Computed values

tetragonal Sr$_{2}$MgRh$_{2}$ intermetallic [P4/mbm]
functional: r²SCAN
shortest Rh–Rh bond length: 2.60 Å
d$_{NN}$(Mg–Rh): 2.84 Å
d$_{NN}$(Sr–Rh): 3.08 Å

monoclinic Ca$_{2}$LaNi$_{2}$ intermetallic [C2/c]
functional: r²SCAN
shortest Ni–Ni bond length: 2.40 Å
d$_{NN}$(La–Ni): 2.84 Å
d$_{NN}$(Ca–Ni): 2.87 Å

Li2NpZrO6 [R3]
functional: r²SCAN
d$_{NN}$(Li–O): 1.98 Å
d$_{NN}$(Np–O): 2.06 Å
d$_{NN}$(Zr–O): 2.08 Å

Ba2TiSe4 [Pnma]
functional: r2SCAN+rVV10
d$_{NN}$(Ti–Se): 2.34 Å
d$_{NN}$(Ba–Se): 3.27 Å

hexagonal BaAu$_{2}$Al intermetallic [P6$_{3}$/mmc]
functional: r²SCAN
d$_{NN}$(Au–Al): 2.67 Å
d$_{NN}$(Ba–Au): 3.47 Å

trigonal Sr$_{2}$PdAl$_{6}$ intermetallic [P$\bar{3}$m1]
functional: r²SCAN
d$_{NN}$(Pd–Al): 2.69 Å
d$_{NN}$(Sr–Al): 3.23 Å

VRuP [Pnma]
functional: r²SCAN
d$_{NN}$(Ru–P): 2.30 Å
d$_{NN}$(V–P): 2.53 Å

rhombohedral LiOsO$_{3}$ (lithium osmate) [R$\bar{3}$c]
functional: r²SCAN
d$_{NN}$(Li–O): 1.91 Å
d$_{NN}$(Os–O): 1.94 Å